Calculated properties

With r2SCAN, we obtain for the (010) surface of O4 Sr3 Zn1 (Cmmm) (top layer SrZnO2, then O and, on the other side, top layer O, then 2 Sr) a mean surface stress (f_xx + f_yy)/2 (tension positive) of 0.9 N/m.